Calculated properties

According to MACE-MPA-0 (machine-learned potential), the Mn-Ag compound Mn3Ag5 in P2/m has a unit-cell volume of 136.1 Å³ and a number of formula units Z of 1.

According to PBEsol, tin tungsten oxide (SnWO4) in I4_1md (remark: doubtful) has a unit cell volume (Z = 4) of 297.9 Å³.

According to HSE06, Sc2CoSiGe in C2/m has a unit cell volume of 324.9 Å³ and a number of atoms in the cell of 20.

At the HSE06 level, HfZr3Mo2Si4 in Amm2 shows a volume of the conventional unit cell (20 atoms) of 336.8 Å³.

At the PBEsol level, Al8C4S3O in R3m shows a unit cell volume (hexagonal axes) of 713.5 Å³, a number of formula units Z of 3 and a volume per atom of 14.86 Å³.

At the SCAN level, potassium lithium copper bromide (KLiCu2Br4) in I222 shows a unit cell volume (16 atoms) of 435.7 Å³.

According to PBEsol, Mg2PbSiSb4 in I-4 has a volume of the conventional unit cell of 524.8 Å³, a number of atoms in the cell of 16 and a volume per atom of 32.80 Å³.

At the r2SCAN level, Na5(HPO4)(PO4) in Pm shows a unit cell volume (Z = 1) of 204.0 Å³.

At the r2SCAN level, the Hf-Ag compound HfAg2 in P4/nmm shows a unit-cell volume of 113.6 Å³, a number of formula units Z of 2 and a volume per atom of 18.93 Å³.

According to MACE-MPA-0 (machine-learned potential), sodium lutetium telluride (NaLuTe2) in P6_3/mmc has a unit cell volume of 254.1 Å³ and a number of formula units Z of 2.

At the PBEsol level, HfZrGe2O8 in C222 shows a cell volume of 296.9 Å³, a number of atoms in the cell of 24 and a volume per atom of 12.37 Å³.

According to PET-OMAD-S (machine-learned potential), yttrium carbide (Y2C) in P-3m1 has a volume of the unit cell of 67.99 Å³ and a number of formula units Z of 1.

According to GAM, NiCN2 in R-3m has a conventional cell volume (hexagonal axes) of 125.7 Å³, a number of atoms in the cell of 12 and a volume per atom of 10.47 Å³.

According to r2SCAN, cobalt aluminum silicide (Co2AlSi2) in P-3m1 has a volume of the conventional unit cell (5 atoms) of 60.15 Å³.

According to HSE06, AlInSe2 in Cm has a conventional cell volume of 186.2 Å³ and a number of atoms in the cell of 8.

At the MACE-MPA-0 (machine-learned potential) level, the V-Pb compound V5Pb in Cmmm shows a volume of the unit cell of 179.8 Å³ and a number of atoms in the cell of 12.

At the r2SCAN level, SrCaPt in Pnma shows a volume of the conventional unit cell (Z = 4) of 340.3 Å³.

At the r2SCAN level, lithium hafnium nitride (LiHf4N5) in I4/m shows a unit cell volume of 224.8 Å³, a number of formula units Z of 2 and a volume per atom of 11.24 Å³.

According to r2SCAN+rVV10, the Dy-Mg-Sn compound DyMgSn in I4/mmm has a volume of the unit cell of 300.7 Å³, a number of atoms in the cell of 12 and a volume per atom of 25.06 Å³.

According to r2SCAN+rVV10, barium uranium vanadium sulfide (Ba3UVS6) in R-3c has a cell volume (hexagonal axes, 66 atoms) of 1694 Å³ and a volume per atom of 25.66 Å³.

At the r2SCAN level, TlCdSbBr6 in P312 shows a unit cell volume of 324.4 Å³ and a number of formula units Z of 1.

According to LAK, spinel Na2WO4 has a unit cell volume (56 atoms) of 742.6 Å³ and a volume per atom of 13.26 Å³.

At the r2SCAN+U level, Tl6Ni5O2(PO4)4 in P-1 shows a cell volume V of 496.0 Å³ and a number of atoms in the cell of 33.

According to PET-OMat-S (machine-learned potential), Cs2SiS3 in C2/m has a unit cell volume of 841.8 Å³ and a number of formula units Z of 4.